Simulation summary

Within DFT (r2SCAN), Ta6Nb4O7 (P4/mmm) is found to have a G of 111 GPa and a tensile modulus of 291 GPa.

Within PET-OMat-S (machine-learned potential), MgZn2S2Se (P3m1) (+1% biaxial strain in the (0001) plane) is found to have a directionally averaged lattice thermal conductivity κL at 300 K of 11.19 W m⁻¹ K⁻¹, a κ_lat ⊥ c at 300 K of 12.41 W m⁻¹ K⁻¹, a lattice thermal conductivity in the c direction at 300 K of 8.768 W m⁻¹ K⁻¹ and an average lattice thermal conductivity of the isotopically pure crystal at 300 K of 11.68 W m⁻¹ K⁻¹.

Within r²SCAN with HSE06 band edges, Mg on La's site in Ba2LaAg5S6 (C2/m) (in the growth that favours it most) (remark: further charges may be stable) is found to have an energy of formation for net charge +1 with the electron chemical potential at the VBM of 1.14 eV and an energy of formation for net charge -1 with the electron chemical potential at the VBM of 1.41 eV.

Within DFT (r2SCAN), Sc4GeTe3 (Cmmm) is found to have a root-mean-square displacement of tellurium atoms along a at 298 K of 0.087 Å, a √⟨u_b²⟩ of Te at 298 K of 0.089 Å and an rms thermal displacement of Te atoms parallel to c at 298 K of 0.088 Å.

An As vacancy in Be2Ge2As3P (C2) (2a (0, 0.77, 0)) was studied in hybrid DFT (HSE06), where its charge-state transition level (+1/0) referenced to the VBM equals 0.51 eV, its charge-state transition level (+1/0) under the CBM equals 0.82 eV, its charge-state transition level (0/−1) referenced to the VBM equals 0.82 eV and its charge-state transition level (0/−1) under the CBM equals 0.51 eV.

α-Ga2O3 was studied in DFT (r2SCAN), where its ωLO,max equals 704 cm^-1.

Within DFT (r2SCAN), Ta5W (Cmmm) is found to have a perceptual lightness L* of 72, a CIELAB a* of 2, a CIELAB b* (+ yellow, − blue) of -1 and a C* (CIELAB color) of 2.

Ti2NbIn (Fm-3m) was studied in PET-OMat-S (machine-learned potential), where its formation energy per atom equals -0.1 eV/atom.

Ag2InIrO4 (P-31m) was studied in hybrid DFT (HSE06), where its formation energy per atom equals -0.8 eV/atom.

CaNiRh2C (P4/mmm) was studied in DFT (r2SCAN), where its Vzz(Ca) equals -0.91 ×10²¹ V/m², its quadrupole asymmetry parameter for calcium equals 0.00, its absolute value of the nuclear quadrupole coupling constant of calcium equals 0.902 MHz, its highest NQR transition frequency for Ca equals 0.193 MHz, its Vzz(Ni) equals 5.52 ×10²¹ V/m² and its quadrupole asymmetry parameter for nickel equals 0.00.

SrMnTeO6 (P312) was studied in hybrid DFT (HSE06), where its calculated bandgap energy equals 4.2 eV.

Ba3CaTe2O9 (P-3m1) was studied in hybrid DFT (HSE06), where its calculated bandgap energy equals 0.0 eV.

Rb2NaSbCl6 (Fm-3m) was studied in hybrid DFT (HSE06), where its calculated minimum direct band gap equals 4.09 eV, its bandgap calculated with spin–orbit coupling (SOC) equals 3.80 eV and its calculated spin-orbit-corrected direct band-gap energy equals 4.00 eV.

Within GW (G₀W₀@r²SCAN), BaP3 (C2/m) is found to have a calculated minimum direct band gap of 1.46 eV, a Z(VBM) of 0.75, a quasiparticle residue at the bottom of the conduction band of 0.78, a bandgap calculated with spin–orbit coupling (SOC) of 1.30 eV and a calculated spin-orbit-corrected direct band-gap energy of 1.46 eV.

TlAlW2O8 (P-3m1) was studied in DFT (r2SCAN), where its ab-plane effective electron mass equals 3.5 m₀ and its effective mass of electrons along the crystallographic c axis equals 6.5 m₀.

HfZrAuZn (P4mm) was studied in DFT (LDA), where its calculated bandgap energy equals 0.0 eV.

Within r²SCAN+rVV10, amorphous Ge10P5Te7Se78 (at.%) (remark: a learned potential made the glass) is found to have a ρ of 4.30 g/cc.

Within Boltzmann equation in PET-MAD, on a structure that the potential relaxed and DFT didn't, Lu2Hf2O7 (C2/m) (temperature: 300) is found to have an avg. phonon linewidth/frequency (300 K, BTE, ML potential) of 8.48 %.

Pb2Nb2O7 (C2/m) was studied in evGW0@r²SCAN (remark: doubtful: the step to a band edge, which was taken from another method's bands, may not hold here), where its calculated bandgap energy equals 4.2 eV.

Ca2Rh5InB2 (P4/mbm) was studied in DFT (r2SCAN), where its plasma energy equals 3.47 eV, its square root of the mean-square Fermi velocity equals 4.55 ×10⁵ m/s, its ρ0λ product equals 20.6 ×10⁻¹⁶ Ω m², its smallest intraband plasma frequency equals 3.19 eV, its ħω_p (max) equals 3.97 eV and its ρ0λ along the best axis equals 15.4 ×10⁻¹⁶ Ω m².

The (001) surface of SnGeTe2 (Pnma) (ending in Ge over Te, from the bulk band edges) was studied in r²SCAN+rVV10, where its VBM depth below vacuum equals 4.6 eV.

ZnPdBr6 (C2/m) was studied in r²SCAN+rVV10 shifted to the HSE06 gap, where its real part of the refractive index for E ∥ b at 589 nm equals 2.84, its RI at 589 nm (9° from the c axis) equals 2.99 and its 589 nm index of refraction with vibration direction approximately normal to (100) equals 3.54.

Within DFT (r2SCAN), Ag2ZnSnCl6 (R3) is found to have an energy above the hull (EAH) of 53 meV per atom, an E_coh of 2.79 eV/atom, a mass density of 4.20 g/cc and an energy of formation including the spin-orbit interaction of -0.955 eV/atom.

Within r²SCAN+rVV10, C16H12I2 (R-3m) is found to have a B/G of 1.43, a longitudinal sound velocity of 3.19 km s⁻¹, a vt of 1.92 km s⁻¹, a Debye-averaged speed of sound of 2.12 km s⁻¹, a Debye characteristic temperature of 283 K and a minimum lattice thermal conductivity of 0.78 W m⁻¹ K⁻¹.

Sc2Hf2Pd9Pt3 (I4/mmm) was studied in DFT (r2SCAN), where its formation energy per atom equals -1.0 eV/atom.

Fe2ZrGa (Pmma) was studied in DFT (r2SCAN), where its incompressibility equals 128 GPa.

ZrTiMnIr (F-43m) was studied in DFT (r2SCAN), where its mean Zr Bader volume equals 12.4 Å³, its mean Ti Bader volume equals 9.8 Å³, its mean Mn Bader volume equals 15.2 Å³ and its mean Ir Bader volume equals 24.6 Å³.

ScNi4Al3 (R-3m) was studied in DFT (r2SCAN), where its hyperbolic bandwidth equals 0.00 eV and its interband ε2 averaged over 800–2500 nm equals 20.

Within DD-r²SCANH, LiBeVO4 (R3) is found to have a calculated bandgap energy of 6.7 eV.

LaTiTaGe2 (I-4m2) was studied in DFT (r2SCAN), where its interband contribution to ε2 at 3 eV equals 15 and its interband contribution to ε2 at 5 eV equals 8.6.

Within DFT (r2SCAN), Ag2O3 (Fdd2) (absolute temperature 300 K) is found to have a phonon thermal conductivity of 24 W m⁻¹ K⁻¹, a κL (isotopically pure) of 24 W m⁻¹ K⁻¹, a lattice contribution to the thermal conductivity with 100 nm grains of 12 W m⁻¹ K⁻¹, a phonon thermal diffusivity Dph of 9.1 mm²/s, a volumetric specific heat at constant volume of 2.59 MJ/(m³ K) and a heat-capacity-weighted anharmonic linewidth-to-frequency ratio in percent of 0.54.

CsMnGa2(PO4)3·2H2O (C2/c) was studied in hybrid DFT (HSE06), where its calculated bandgap energy equals 4.9 eV.